First-principles data

We ran DFT (LDA) on chromium tribromide (No. 148) and found that its unit cell volume (hexagonal axes, 24 atoms) is 576.1 Å³.

When GaAl2Sb3 (No. 119) is calculated with DFT-r2SCAN, the cell volume is 352.1 Å³ and the number of formula units Z is 2.